| compound | symmetry | functional | magnon band width W_mag (linear-response method) [meV] | Curie-Weiss temperature from linear response [K] | magnon velocity from linear response [km s⁻¹] | T_N^MFA (linear response) [K] |
|---|---|---|---|---|---|---|
| Ruddlesden–Popper Sr₃Co₂O₅Cl₂ | - | r²SCAN linear response | 206 | -1443 | 71.9 | 1308 |
| orthorhombic TiICl₂ | Cmcm | r²SCAN linear response | 424 | -376 | 193.7 | 495 |